DFT results

TiO (P-62m) by SCAN -> unit cell volume 61.65 Å³, number of atoms in the cell 6
trigonal SnZrS$_2$Se$_2$ (P$\bar{3}$m1, #164) by PBE+D3(BJ) -> unit cell volume (6 atoms) 139.7 Å³, volume per atom 23.29 Å³